Y2Sc4S9 [P-3c1] by r2SCAN+SOC → valence-band spin splitting Δv 0.00 meV, valence-band spin-splitting constant 0.00 eV Å, CB spin splitting 0.00 meV, conduction-band spin-splitting constant α 0.00 eV Å